La2NiCuGe2 (P-6m2, no. 187) (-1% biaxial strain in the (0001) plane) was studied in PBEsol+DMFT, where its coefficient of the T-linear term in the electronic heat capacity equals 5.754 mJ/(mol K²). Within r2SCAN+rVV10, CaEuSb (I4/mmm) is found to have a hull distance of 0.0 meV/atom, a cohesive energy E_c of 3.58 eV per atom, a density of states at the Fermi energy of 0.30 per eV per atom, an unenhanced Sommerfeld coefficient γ of 2.13 mJ/(mol K²), a mass per unit volume of 5.38 g/cm3 and a DFT+SOC formation energy of -1.111 eV per atom. IrSi2 (Fm-3m, no. 225) was studied in r2SCAN, harmonic, where its ratio of the frequencies just above and just below the lowest phonon gap in r2SCAN (1 for a gapless spectrum) equals 1.34, its zero-point vibrational energy (ZPVE) from the r2SCAN meta-GGA equals 43.8 meV/atom and its r²SCAN-calculated S_vib at 298 K equals 81.6 J/(mol K). Sc3TiAl4 (P4/mmm, no. 123) was studied in r²SCAN, where its hull distance equals 35 meV/atom, its cohesive energy E_c equals 4.33 eV per atom, its density of states at the Fermi energy equals 0.34 per eV per atom, its unenhanced Sommerfeld coefficient γ equals 6.40 mJ/(mol K²) and its mass per unit volume equals 3.28 g/cm3. BiIn2RuO8 (Cmmm, no. 65) was studied in r²SCAN, where its heat capacity C_v at 50 K equals 40 J/(mol K), its heat capacity C_v at 100 K equals 100 J/(mol K), its heat capacity C_v at 200 K equals 186 J/(mol K), its heat capacity C_v at 298 K equals 233 J/(mol K), its heat capacity C_v at 600 K equals 278 J/(mol K) and its heat capacity C_v at 1000 K equals 292 J/(mol K). Within r²SCAN, Sc2TiGaN (P4/mmm, no. 123) is found to have a hull distance of 58 meV/atom, a cohesive energy E_c of 5.27 eV per atom, a density of states at the Fermi energy of 0.40 per eV per atom, an unenhanced Sommerfeld coefficient γ of 4.70 mJ/(mol K²) and a mass per unit volume of 4.68 g/cm3. Within r²SCAN, FeRh6Zn (P4/mmm, no. 123) is found to have a hull distance of 74 meV/atom, a cohesive energy E_c of 4.97 eV per atom, a density of states at the Fermi energy of 0.93 per eV per atom, an unenhanced Sommerfeld coefficient γ of 17.60 mJ/(mol K²) and a mass per unit volume of 11.31 g/cm3. CaYIn (P63/mmc, no. 194) was studied in r²SCAN, where its hull distance equals 0.0 meV/atom, its cohesive energy E_c equals 3.38 eV per atom, its density of states at the Fermi energy equals 0.15 per eV per atom, its unenhanced Sommerfeld coefficient γ equals 1.05 mJ/(mol K²) and its mass per unit volume equals 4.63 g/cm3. FePd9Au2 (P4/mmm, no. 123) was studied in r²SCAN, where its hull distance equals 9 meV/atom, its cohesive energy E_c equals 4.14 eV per atom, its density of states at the Fermi energy equals 0.89 per eV per atom, its unenhanced Sommerfeld coefficient γ equals 25.3 mJ/(mol K²), its mass per unit volume equals 12.85 g/cm3 and its DFT+SOC formation energy equals -0.106 eV per atom. MgRh4 (I4/m, no. 87) was studied in r²SCAN, where its hull distance equals 50 meV/atom, its cohesive energy E_c equals 4.86 eV per atom, its density of states at the Fermi energy equals 0.93 per eV per atom, its unenhanced Sommerfeld coefficient γ equals 11.00 mJ/(mol K²) and its mass per unit volume equals 10.25 g/cm3. Within r²SCAN, Mg3Hf2Ni2 (Cmmm, no. 65) is found to have a hull distance of 29 meV/atom, a cohesive energy E_c of 4.14 eV per atom, a density of states at the Fermi energy of 0.41 per eV per atom, an unenhanced Sommerfeld coefficient γ of 6.86 mJ/(mol K²), a mass per unit volume of 6.91 g/cm3 and a DFT+SOC formation energy of -0.260 eV per atom. Within r2SCAN, harmonic, Ti5C4N (R-3m) is found to have a r²SCAN-calculated S_vib at 298 K of 129 J/(mol K), a highest Γ-point phonon frequency without LO-TO splitting (r2SCAN) of 734 cm-1, a frequency of the leading phonon instability in r²SCAN (negative, 0 if no mode is unstable) of 0 cm-1, a lowest Γ-point optical phonon frequency (r2SCAN, negative if imaginary) of 137 cm-1, an average phonon frequency (r2SCAN) of 440 cm-1 and a zero-point vibrational energy (ZPVE) from the r2SCAN meta-GGA of 81.8 meV/atom. CuCr4GeS8 (F-43m, no. 216) was studied in r²SCAN, where its hull distance equals 4 meV/atom, its cohesive energy E_c equals 4.11 eV per atom, its density of states at the Fermi energy equals 0.11 per eV per atom, its unenhanced Sommerfeld coefficient γ equals 3.6 mJ/(mol K²) and its mass per unit volume equals 4.00 g/cm3. Within r²SCAN, Sr2MgNi3As4 (P-4m2) is found to have a hull distance of 80 meV/atom, a cohesive energy E_c of 3.83 eV per atom, a density of states at the Fermi energy of 0.40 per eV per atom, an unenhanced Sommerfeld coefficient γ of 9.3 mJ/(mol K²) and a mass per unit volume of 6.09 g/cm3. The (001) facet of Ti3Zn2O (P4132, no. 213) (5.1 Å film) was studied in PBEsol+DMFT, where its coefficient of the T-linear term in the electronic heat capacity equals 21.684 mJ/(mol K²). Within PBEsol+DMFT, a (10-10) thin film of LaScPd2Ga2 (about 12 Å thick) is found to have a coefficient of the T-linear term in the electronic heat capacity of 11.028 mJ/(mol K²).